Calculated properties

* monoclinic LaMoN3 (space group C2/c, no. 15): r2SCAN+rVV10 work of adhesion to Cu(001) by r2SCAN+rVV10 1.16 J/m²